{"compound": "Ta3N4", "space_group": "Amm2", "method": "r2SCAN", "net moment [μB per formula unit]": 0.00}
{"compound": "LiZr2NbIn2", "space_group": "P4/mmm", "method": "PBEsol", "magnetic moment [μB per formula unit]": 0.00}
{"compound": "RhVOF4", "space_group": "P1", "method": "r2SCAN+U", "remark": "the magnetic order is undecided", "total spin moment per formula unit [μB]": 2.00}
{"compound": "NiWSiO6", "space_group": "Cc", "method": "r2SCAN+U", "total spin moment per formula unit [μB]": 0.00}